First-principles data

Compound & System & Theory & Remark & Transition level above valence band (0/-2) [eV] \\
\hline
monoclinic hafnia & H–N defect pair (H_i–N_i) & DFT (r2SCAN) & H_i–N_i(-2) can rearrange into a lower defect; the host may rearrange around H_i–N_i(-2); H_i–N_i can rearrange into a lower defect & 2.49 \\